DFT results

When Li2SiS3 (Cmc21, orthorhombic) is calculated with DFT-r2SCAN, the unit cell volume is 469.7 Å³ and the number of formula units Z is 4. We ran DFT-r2SCAN on Pt3ZnB (R-3m, rhombohedral) and found that its unit cell volume (hexagonal axes, Z = 6) is 427.5 Å³ and its volume per atom is 14.25 Å³. When Nb4CrN5 (I4/mmm) is calculated with SevenNet-0 (machine-learned potential) (remark: not the ground state), the unit cell volume is 215.2 Å³ and the number of atoms in the cell is 20. When Zr4Au4AlGa3 (P-43m, cubic) is calculated with r2SCAN+SOC, the unit cell volume is 245.7 Å³ and the number of atoms in the cell is 12.